* GaIr$_2$La$_2$ (No. 15): r2SCAN ratio of absorption cross-section to particle volume for a small sphere suspended in water at wavelengths of 400 to 700 nm 13 μm²/μm³, ratio of absorption cross-section to particle volume for a small sphere suspended in water at wavelengths of 700 to 1350 nm 4.8 μm²/μm³
* BF$_3$Mg$_3$O$_3$ (No. 176), $\mathrm{O_{F}}$: r²SCAN with HSE06 band edges no-phonon line energy for electron trapping by the defect in charge state 0 4.15 eV, relaxation energy E$_{rel}$ (electron capture, initial charge 0) 1.68 eV, average phonon energy ⟨ħω⟩ for electron trapping at a defect of charge 0 68 meV, lower-bound estimate of the Huang–Rhys parameter S for electron trapping in charge state 0 24.7, PL band maximum ħω_max for radiative capture of a CBM electron in charge state 0 2.47 eV
* F$_6$Rb$_2$SnZn (No. 225): r2SCAN average electron effective mass 0.72 m0
* Al$_2$Pd$_9$Y (No. 123): r2SCAN mean Bader atomic volume of yttrium 13.0 Å^3, mean Bader atomic volume of palladium 17.4 Å^3, mean Bader atomic volume of aluminum 7.5 Å^3
* CoRuNiAl (P4/mmm), 2 + 2 superlattice: TM net spin moment 0.43 μB/atom
* V5Si (Cmmm): r2SCAN heat of formation -0.28 eV/atom
* Mg$_4$PdZn$_2$ (No. 166), (0001) facet, film thickness 21.6 Å: HISS work function φ 3.34 eV
* InPd$_4$Sn$_3$Sr$_2$ (No. 115): r2SCAN DOS at E$_F$ 0.51 per eV per atom
* C$_8$H$_{12}$Cl$_4$FeN$_6$ (No. 2): r²SCAN+rVV10 average Fe Bader charge 1.48 e, average C Bader charge 0.68 e, average N Bader charge -1.32 e, average H Bader charge 0.33 e, average Cl Bader charge -0.73 e
* Cu$_4$Ge$_4$Ta$_5$ (No. 87): PBEsol volume per atom 14.6 Å³/atom
* RhRuSe$_4$Ti (No. 8): r2SCAN elastic constant C$_{44}$ 50.3 GPa, elastic constant C$_{55}$ 50.8 GPa, elastic constant C$_{66}$ 46.0 GPa, elastic constant C$_{15}$ -10.4 GPa, elastic constant C$_{25}$ 23.1 GPa, elastic constant C$_{35}$ 18.9 GPa
* Co$_5$Y$_2$Zn$_5$ (No. 47): r²SCAN with spin–orbit coupling magnetic polarization J (spin only) 0.43 T
* B$_4$Ir$_4$Pr (No. 86): r2SCAN shear modulus G 89.3 GPa, elastic modulus (E) 239 GPa, transverse contraction ratio 0.34, theoretical density 13.5 g/cm^3, bulk modulus −V(∂P/∂V) 244 GPa, A$_U$ 0.23
* CrLu$_2$O$_7$Sb (No. 91): r²SCAN+U incompressibility 192 GPa
* BeGaPSe (R3m): r2SCAN net spin moment 0.00 μB/atom
* Al$_3$CuNiPt (No. 156), under uniaxial strain of -1.2% in the [1$\bar{1}$00] direction: PBEsol computed band-gap energy 0.00 eV
* Ba$_3$Nb$_4$O$_{12}$ (No. 229): HSE06 computed band-gap energy 0.00 eV
* GaTi (No. 141), (001) facet, film thickness 9.6 Å: PBEsol work function φ 3.65 eV
* As$_2$Lu$_4$O$_9$ (No. 1): r²SCANh computed band-gap energy 3.77 eV
* PdPtZn (No. 8): r2SCAN Pd 4d partial density of states at the Fermi level per eV per Pd atom 0.43, Pt 5d partial density of states at the Fermi level per eV per Pt atom 0.56, Zn 3d partial density of states at the Fermi level per eV per Zn atom 0.010
* Pm-3m AuZn(110) on P63/mmc WS2(0001): r²SCAN+rVV10 with HSE06 band edges (remark: this method failed a lab check: a barrier's change between two metals on one substrate) n-type barrier height 0.53 eV, p-type barrier height 0.97 eV
* Bi2SiO5 (Cmc21), N on O's site, site 4a at 0 0.48 0.7, in the growth that favours it most: r²SCAN with HSE06 band edges charge-state +2 formation energy (E$_F$ at the VB maximum) 3.44 eV, charge-state 0 formation energy (E$_F$ at the VB maximum) 3.55 eV, charge-state -1 formation energy (E$_F$ at the VB maximum) 5.01 eV
* Ga$_5$LaRh$_2$ (No. 71): r2SCAN intensity reflection coefficient at 450 nm 48 %, intensity reflection coefficient at 550 nm 56 %, intensity reflection coefficient at 633 nm 56 %, intensity reflection coefficient at 650 nm 57 %
* CdCu$_2$GeS$_2$Se$_2$ (No. 42), under biaxial strain of -2.4% in the (001) plane: r2SCAN (remark: without LO-TO splitting) highest Γ-point phonon frequency 349 cm-1
* Cd$_2$Ho (No. 191), (10$\bar{1}$0) facet, top layer Cd, then Ho: r2SCAN Δz of surface Cd (positive away from the slab center) 0.10 Å
* BaIrNiSi$_2$ (No. 119): PBEsol C33 65.98 GPa, C44 57.02 GPa, isotropic Poisson ratio (VRH) 0.295, longitudinal sound velocity v$_l$ (polycrystalline) 3.797 km s⁻¹, transverse acoustic velocity v$_T$ in polycrystalline form 2.047 km s⁻¹, θ$_D$^el 253.6 K
* Fe$_2$HfTa (No. 225): r2SCAN unsigned on-site spin magnetic moment (Fe, w/ SOC) 1.43 Bohr magnetons
* GaI$_5$K$_2$ (No. 107): r²SCAN+rVV10 V$_{zz}$(K) 0.044 ×10²¹ V/m², potassium electric field gradient (EFG) asymmetry parameter 0.68, absolute value of eQV_zz/h at the potassium nucleus 0.064 MHz, maximum potassium nuclear quadrupole resonance (NQR) frequency 0.034 MHz, V$_{zz}$(Ga) 1.21 ×10²¹ V/m², gallium electric field gradient (EFG) asymmetry parameter 0.00
* CoMn$_3$Pb$_2$V$_2$ (No. 160): MACE-MPA-0 (machine-learned potential) frequency of the lowest Γ-point optical mode (negative values denote imaginary frequencies) 60.62 cm-1
* F$_6$GaLu (No. 225): r²SCAN shifted to the HSE06 gap long-wavelength index of refraction 1.39, electronic dielectric constant 1.93, real part of the complex refractive index at 589 nm 1.39, constringence 110, energy at which direct absorption first reaches 1 per micrometre 8.92 eV, computed energy difference ΔE (absorption onset minus band gap) 0.04 eV
* Rh$_3$Zn$_8$ (No. 12): r2SCAN DOS at E$_F$ 0.36 per eV per atom
* SSeSnZn (No. 156), under biaxial strain of +3% in the (0001) plane: DD-RSH-CAM computed lowest direct bandgap 1.297 eV